[r²SCAN] TaFe3 in P3m1: conventional cell volume = 158.0 Å³, number of formula units Z = 3
[HSE06+D3] Hf2S in P63/mmc, #194: conventional cell volume = 110.0 Å³, number of atoms in the cell = 6
[r²SCAN+rVV10] K2Na2PdSe3 in Cmcm, #63: conventional cell volume (Z = 4) = 875.2 Å³
[r²SCAN+rVV10] CaNi2Al in P4/mmm, #123: conventional cell volume = 60.08 Å³, number of formula units Z = 1
[PBEsol] Lu in P63/mmc: conventional cell volume = 55.01 Å³, number of atoms in the cell = 2
[MACE-MPA-0 (machine-learned potential)] TaNbN2 in P-6, #174: conventional cell volume = 135.8 Å³, number of formula units Z = 3
[PET-OMat-S (machine-learned potential)] TaAlSn in Imma, #74: conventional cell volume = 277.2 Å³, number of atoms in the cell = 12
[GFN1-xTB (tight binding)] zinc-blende Si0.5Ge0.5: conventional cell volume = 185.1 Å³, number of atoms in the cell = 8
[r²SCAN] BeTe in F-43m, #216: conventional cell volume (Z = 4) = 181.2 Å³
[HSE12s] Ir2Ga5 in C2/c, #15: conventional cell volume (Z = 4) = 451.2 Å³, volume per atom = 16.12 Å³
[r²SCAN] Ti3CoB2 in Amm2: conventional cell volume (36 atoms) = 417.2 Å³
[r²SCAN] Pd4ZnGaP in P4/mmm, #123: conventional cell volume (7 atoms) = 103.2 Å³, volume per atom = 14.74 Å³
[PET-MAD-S 1.6 (machine-learned potential)] Cd2HgS2Te in Cm, #8: conventional cell volume (12 atoms) = 342.7 Å³
[PBEsol] PtCu3Al6 in P3m1, #156: conventional cell volume = 149.6 Å³, number of atoms in the cell = 10
[vdW-DF3-opt1] Au3InSb in P-6m2, #187: conventional cell volume = 110.4 Å³, number of atoms in the cell = 5, volume per atom = 22.08 Å³
[SevenNet-0 (machine-learned potential)] Sr3ZrOsO7 in I4mm, #107: conventional cell volume (Z = 2) = 352.4 Å³